According to r²SCAN+rVV10, IrPdSe<sub>6</sub> (space group #2) has an electron effective mass in a direction tilted 7 degrees from the a axis of 1.4 m₀, an electron effective mass m<sub>e</sub>* at 24° to [111] of 2.4 m₀ and an electron effective mass m<sub>e</sub>* at 21° to [01−1] of 5.7 m₀.

According to DFT (r2SCAN), Cu2TeSe3 (space group Cc) has an electron m* (∥ b) of 0.47 m₀, an electron effective mass in a direction tilted 6 degrees from the a axis of 0.49 m₀ and a m<sub>e</sub>* (6° from c*) of 0.87 m₀.